Computed values

compound; symmetry; functional; cell volume [Å³]; number of atoms in the cell
LiNb₂Se₄; P3̄m1, #164; DFT (r2SCAN); 141.8; 7